UAs2 (Pnma, no. 62) / AM05 / total spin moment: 1.93 μB/formula unit
Ta2CaO6 (Pm-3, no. 200) / HSE06 / total spin moment: 0.00 μB/formula unit
Rb6OTe2 (P-31m, no. 162) / r2SCAN+rVV10 / total spin moment: 0.00 μB/formula unit
GaAg2Se3 (Cc, no. 9) / r2SCAN+rVV10 / total spin moment: 0.00 μB/formula unit
ZrPu2Na3S6 (C2/m, no. 12) / r²SCAN / total spin moment: 11.00 μB/formula unit
Co3Fe5 (Im-3m, no. 229) / r²SCAN / total spin moment: 19.03 μB/formula unit
beta-Ge3N4 (P63/m) / HSE06 / total spin moment: 0.00 μB/formula unit
Pd5Cu2Ga (Pbam) / r²SCAN / total spin moment: 0.00 μB/formula unit
AlPtMg (F-43m, no. 216) / r²SCAN / total spin moment: 0.00 μB/formula unit
Sn2ZnMnO6 (R3, no. 146) / PBEsol (remark: other calculations of this phase find no net moment) / total spin moment: 4.99 μB/formula unit
TlKO2 (R-3m, no. 166) / PBEsol / total spin moment: 0.00 μB/formula unit
Cu7La2Ba4O15 (Cmmm, no. 65) / r²SCAN / total spin moment: 0.00 μB/formula unit
K2CoMnF6 (Fm-3m) / r²SCAN / total spin moment: 2.0 μB/formula unit
AlZn2CuSe4 (I-42m, no. 121) / r2SCANh / total spin moment: 0.00 μB/formula unit
Al5Ag3Se9 (P21/c, no. 14) / r2SCAN+rVV10 / total spin moment: 0.00 μB/formula unit
Ni3TlRb2F12 (R-3m, no. 166) / r2SCAN+U / total spin moment: 0.00 μB/formula unit